Simulation summary

Holes in Zr3Pt4Sb4 (I-42m) was studied in r2SCAN + SOC (remark: The undoped crystal's own electrons and holes change the coefficient by 10 μV/K or more up to 10¹⁸ per cm³ at 900 K, and the second set's often at heavier doping and lower temperature too. Those values hang on the gap, and on giving electrons and holes the same relaxation time. HSE06 gives these bands a gap of 1.31 eV), where its Seebeck coefficient at 900 K (doping 1e+18 per cm³) equals 651 μV/K, its Seebeck coefficient at 900 K (doping 1e+19 per cm³) equals 522 μV/K, its Seebeck coefficient at 900 K (doping 1e+20 per cm³) equals 327 μV/K and its Seebeck coefficient at 900 K (doping 1e+21 per cm³) equals 145 μV/K.
Within r2SCAN + SOC, Cs2TlYBr6 (P21/c) is found to have a valence spin splitting of 0.00 meV, a valence spin splitting coefficient α of 0.00 eV Å, a conduction spin splitting of 0.00 meV and a conduction spin splitting coefficient α of 0.00 eV Å.
A 2D sheet of Sn$_2$PtSe$_6$ (C2/m) (2 layers) was studied in r2SCAN+rVV10, where its cleavage energy equals 0.3 J/m².
Within LDA, CaAuCuSi2 (I-4m2) is found to have a formation energy of -0.5 eV per atom.
Within r²SCAN, Sn on the Si site (site 1 of 2) in SiO$_2$ (silicon dioxide) (P2$_1$2$_1$2$_1$) (6.25% Sn) is found to have a mean distance from the doped site to its 4 nearest neighbours of 1.935 Å and a change in volume per atom of 3.228 %.
CuCrF5 (C2/c) was studied in HSE, where its electronic permittivity equals 2.48, its refractive index equals 1.57, its birefringence equals 0.044, its reflectance below the gap equals 0.050 and its electronic polarisability equals 6.67 Å³ per formula unit.
La$_2$ScIr$_4$Si$_3$ (P$\bar{4}$m2) was studied in r²SCAN, where its states at the Fermi level per eV per atom of its element (La 5d) equals 0.59, its states at the Fermi level per eV per atom of its element (La 4f) equals 0.081, its states at the Fermi level per eV per atom of its element (Sc 3d) equals 0.54, its states at the Fermi level per eV per atom of its element (Ir 5d) equals 0.30 and its states at the Fermi level per eV per atom of its element (Si 3p) equals 0.33.
BaLaCu$_4$ (P6/mmm) (on the lattice of BaLaZn4) was studied in PET-OMat-S (machine-learned potential) (remark: without LO-TO splitting), where its highest zone-center phonon frequency equals 113 cm⁻¹.